Simulation summary

Q: What does DFT (PBEsol) give for titanium orthosilicate (Cmmm, No. 65) (remark: doubtful)?
A: The mean electronic dielectric constant ε_∞ is 5.714 and the directionally averaged long-wavelength refractive index is 2.390.

Task: estimate the r2SCAN meta-GGA result for Al₂Au₂Sn (I4/mmm, No. 139).
Answer: electric field gradient V_zz at Al 0.26 ×10²¹ V/m², asymmetry parameter η of the Al EFG tensor 0.00, magnitude of the Al quadrupole coupling constant 0.929 MHz and frequency of the uppermost Al NQR line 0.279 MHz

Task: estimate the evGW0 from r²SCAN result for InScSe₂ (R3̄m, No. 166).
Answer: minimum direct band gap (evGW0) 2.07 eV

Q: What does r2SCAN meta-GGA give for FeGa₂Sn (P4/nmm, No. 129)?
A: The cell volume per atom is 18.1 Å³ per atom.